La2Ir2Ni (C2/m), Ag substituting for Ir, 1 in 12 | HSE06 (remark: doubtful: it includes the strain energy of another functional's geometry) | substitution energy: 1.2 eV
phosphorus, substitutional As dopant in a sheet, site fraction 1/48 | r²SCAN+D4 | substitution energy: 0.2 eV
SrPtAu11 (P-1), Cu replacing Au (next to 11 Au, 1 Pt and 1 Sr), site fraction 1/22 | HSE06 | substitution energy: 0.0 eV
Ti2TaRu4Al (P4/mmm), Pd replacing Ru, site fraction 1/16 | HSE06 | substitution energy: 1.5 eV
Ti5Ta (P-62m), Hf replacing Ta, site fraction 1/6 | PBEsol | substitution energy: -0.2 eV
ordered Sn0.5Ge0.5Te (Pm), In replacing Ge (site 2 of 2), site fraction 1/8 | HSE06 (remark: doubtful: it includes the strain energy of another functional's geometry) | substitution energy: -0.5 eV
FeCo3Si4 (R3), As replacing Si (next to 6 Co, 1 Fe and 6 Si), site fraction 1/16 | LDA (remark: doubtful: it includes the strain energy of another functional's geometry) | substitution energy: 1.4 eV
Zn7S4Se3 (R3), Cl substituting for Se, 1 in 6 | AM05 (remark: doubtful: it includes the strain energy of another functional's geometry) | substitution energy: 1.5 eV
TiTaCo2Al4 (Pmm2), Nb substituting for Ta, 1 in 4 | HSE06 | substitution energy: -0.2 eV
orthorhombic magnesium silicon nitride, Na replacing Mg, site fraction 1/8 | r2SCAN | substitution energy: 3.6 eV
SrTeO3 (P21/c), Bi substituting for Te, 1 in 8 | r²SCAN+rVV10 (remark: doubtful: it includes the strain energy of another functional's geometry) | substitution energy: 1.9 eV
Ti2Mo4Si5 (C2/c), Al substituting for Si (next to 6 Mo, 3 Si and 1 Ti), 1 in 20 | r2SCAN | substitution energy: 0.3 eV
Al2BP2As (P3m1), Pb replacing Al (site 4 of 4), site fraction 1/16 | MACE-MPA-0 (machine-learned potential) | substitution energy: 2.1 eV
SrYF5 (C2/c), H replacing F (2-fold site), site fraction 1/20 | SevenNet-l3i5 (machine-learned potential) | substitution energy: 5.3 eV
Mg3ZnGe2O8 (R-3m), In replacing Ge, site fraction 1/4 | PBEsol | substitution energy: 2.8 eV
ordered Ge0.5Si0.5O2 (I-4), Al replacing Ge, site fraction 1/5 | SevenNet-0 (machine-learned potential) | substitution energy: -1.9 eV
Nb2Mo2S3Se5 (P3m1), Cr replacing Nb (site 2 of 2), site fraction 1/6 | PET-OMat-S (machine-learned potential) (remark: doubtful: it includes the strain energy of another functional's geometry) | substitution energy: 1.1 eV
HfZrNbN3 (P-6m2), Ti substituting for Hf, 1 in 8 | r²SCAN+SOC (remark: doubtful: it includes the strain energy of another functional's geometry) | substitution energy: 0.1 eV